First-principles data

When NbPI (space group P-6m2) is calculated with PBE+D3(BJ), the unit-cell volume (Z = 2) is 130.6 Å³.
We ran r2SCAN on rhombohedral Sm₂Zn₇As₇ (space group #160) and found that its conventional cell volume (hexagonal axes, 48 atoms) is 1053 Å³ and its volume per atom is 21.94 Å³.
When InGa3Te4 (space group P3m1) is calculated with PBE+D3, the conventional cell volume is 515.7 Å³ and the number of atoms in the cell is 16.
When monoclinic InCuSnS₃ (space group #11) is calculated with SevenNet-l3i5 (machine-learned potential), the unit-cell volume (12 atoms) is 254.8 Å³.
We ran r2SCAN on monoclinic Sn₅GeSi₄C₂ (space group #8) and found that its conventional cell volume is 522.9 Å³ and its number of atoms in the cell is 24.
We ran r2SCAN on ScU3Cu8Si8 (space group I4mm) (remark: doubtful) and found that its unit cell volume (40 atoms) is 622.2 Å³ and its volume per atom is 15.56 Å³.
We ran PBEsol+D3 on gallium(III) phosphide and found that its unit cell volume (8 atoms) is 162.5 Å³.
When orthorhombic TaTiN₂ (space group #44) is calculated with PBEsol, the unit-cell volume is 81.18 Å³, the number of atoms in the cell is 8 and the volume per atom is 10.15 Å³.
When tetragonal Ti₄Zn (space group #139) is calculated with r²SCAN+D3(BJ)-ATM, the cell volume (10 atoms) is 163.4 Å³.
When trigonal TaReSe₃Te (space group #156) is calculated with PBE+D3(BJ), the volume of the unit cell (6 atoms) is 129.8 Å³ and the volume per atom is 21.63 Å³.
When tetragonal K₁₀Pt₅Cl₂₄ (space group #123) is calculated with HSEsol, the unit cell volume (39 atoms) is 1127 Å³.
When orthorhombic CsLi₂Bi (space group #59) is calculated with r²SCAN+rVV10, the unit-cell volume is 263.4 Å³ and the number of formula units Z is 2.
We ran GFN1-xTB (tight binding) on wurtzite GaAs (space group P63mc) and found that its cell volume V (Z = 2) is 96.26 Å³.
We ran SevenNet-0+D3(BJ) (machine-learned potential) on monoclinic NaP₃O₈ (space group #12) (remark: doubtful: it relaxed to a cell whose proportions differ from the given one's by over 8%) and found that its volume of the conventional unit cell (24 atoms) is 256.4 Å³.
When orthorhombic SnGeSi (space group #44) is calculated with HSE12s, the unit cell volume (Z = 4) is 305.7 Å³ and the volume per atom is 25.47 Å³.
When tetragonal ScPt₂Hg (space group #123) is calculated with WC, the unit-cell volume is 68.22 Å³ and the number of formula units Z is 1.
We ran r²SCAN+rVV10 on orthorhombic RuInGa₂ (space group #31) and found that its volume of the conventional unit cell is 303.8 Å³ and its number of atoms in the cell is 16.
When tetragonal ScNiCu (space group #107) is calculated with r2SCAN, the cell volume V is 85.53 Å³ and the number of formula units Z is 2.
When triclinic Pb₂CuMoO₆ (space group #2) is calculated with r2SCAN, the volume of the conventional unit cell (Z = 4) is 683.6 Å³.
When monoclinic Bi₃As (space group #8) is calculated with PBE, the volume of the unit cell (Z = 2) is 263.2 Å³.
We ran r2SCAN on tetragonal K₂AgF₆ (space group #139) and found that its unit cell volume (Z = 2) is 283.0 Å³.
We ran HSE06 on orthorhombic AlIn₃N₄ (space group #38) and found that its cell volume V is 235.2 Å³, its number of formula units Z is 2 and its volume per atom is 14.70 Å³.
We ran PBEsol on HfNbN2 (space group P3m1) and found that its unit cell volume (Z = 1) is 54.64 Å³.
We ran TPSS on wurtzite cadmium(II) selenide and found that its unit cell volume is 119.1 Å³ and its number of atoms in the cell is 4.
We ran LDA on NaCl-type mercury oxide and found that its volume of the conventional unit cell (Z = 4) is 109.4 Å³.
We ran r2SCAN on hexagonal Nb₂Co₃Ge (space group #194) and found that its volume of the unit cell (12 atoms) is 163.9 Å³.
When CuAg2Pd (space group I4/mmm) is calculated with TM, the volume of the conventional unit cell (Z = 2) is 119.3 Å³.
We ran HSE06+D3 on orthorhombic Ti₂Br₅I (space group #38) and found that its conventional cell volume is 503.0 Å³ and its number of formula units Z is 2.
When scheelite-type sodium bismuth double tungstate (space group #82) is calculated with MACE-MPA-0 (machine-learned potential), the volume of the unit cell is 332.6 Å³, the number of atoms in the cell is 24 and the volume per atom is 13.86 Å³.
We ran HSE06 on cubic thallium hexafluoroaluminate (space group #225) and found that its cell volume V (Z = 4) is 722.0 Å³.
We ran PBEsol on Nb2W (space group I4/mmm) and found that its unit cell volume (6 atoms) is 100.8 Å³.
We ran rev-vdW-DF2 on NbW3S3Se5 (space group P3m1) and found that its unit-cell volume (Z = 1) is 238.2 Å³.